Simulation summary

LDA gives Pt$_{8}$Ag (I4/mmm, tetragonal) a theoretical bandgap energy of 0.00 eV.
r²SCAN gives Th$_{2}$BeSiC (P2$_{1}$/m, monoclinic) an electronic DOS at the Fermi energy of 0.33 per eV per atom.
r2SCAN+rVV10 gives Y8Ge3AsTe4 (R-3m) a L* value of 67, a redness (a*) of 2, a CIELAB yellow-blue coordinate b* of 4 and a C* (CIELAB color) of 4.
r²SCAN predicts that substitutional gallium adjacent to substitutional indium in Si has a binding energy for (Ga$_{\mathrm{Si}}$-In$_{\mathrm{Si}}$)[-2] formed from Ga$_{\mathrm{Si}}$[-1] + In$_{\mathrm{Si}}$[-1] (positive if bound) of -0.60 eV.
r²SCAN gives the 151Eu Mössbauer spectrum of Eu$_{2}$Cu(SO$_{4}$)$_{2}$(TeO$_{3}$)$_{2}$ (P$\bar{1}$, triclinic) a δ(Eu) relative to EuF$_{3}$ of 0.0 mm/s.
r²SCAN predicts that GaSiO$_{3}$ (P$\bar{3}$1m, trigonal) has a clamped-ion dielectric permittivity ε(∞) of 3.30, an ionic permittivity of 4.45, an index of refraction (n) of 1.82, a n$_{max}$ − n$_{min}$ of 0.068, a below-gap reflectance of 0.084 and an electronic polarizability α$_{e}$ of 5.92 Å³ per formula unit.
SCAN+rVV10 gives BaCd$_{2}$Sb (P4mm, tetragonal) an enthalpy of formation of -0.42 eV per atom.
r2SCAN+rVV10 gives CaYAgTeSe$_{2}$ (Cmcm, orthorhombic) a mean atoms-in-molecules (AIM) basin volume for Ag of 20.6 Å3, a mean atoms-in-molecules (AIM) basin volume for Ca of 14.9 Å3, a mean atoms-in-molecules (AIM) basin volume for Y of 15.6 Å3, a mean atoms-in-molecules (AIM) basin volume for Te of 38.5 Å3 and a mean atoms-in-molecules (AIM) basin volume for Se of 34.5 Å3.
r²SCAN predicts that Ag3SeS (C2/m) has an average Bader charge of Ag of 0.37 e, an average Bader charge of Se of -0.45 e and an average Bader charge of S of -0.67 e.
r2SCAN+U gives ZnVP$_{2}$O$_{7}$ (P$\bar{1}$, triclinic) an electron occupation of the 3d subshell per zinc atom of 10, a centroid of the occupied Zn 3d PDOS (E$_{VBM}$ = 0) of -6.90 eV, an electron occupation of the 3d subshell per vanadium atom of 3.4, a centroid of the occupied V 3d PDOS (E$_{VBM}$ = 0) of -0.72 eV, an electron occupation of the 3p subshell per phosphorus atom of 1.0 and a centroid of the occupied P 3p PDOS (E$_{VBM}$ = 0) of -8.04 eV.
r2SCAN+rVV10 gives the (211) surface of chalcopyrite AgAlSe2 (I-42d) a γ$_{surf}$ of 0.65 J m⁻².
HSE06 predicts that SrPd$_{2}$Sb (R$\bar{3}$m, rhombohedral) has a lowest zone-centre optic mode frequency (negative when imaginary) of 52.54 cm-1.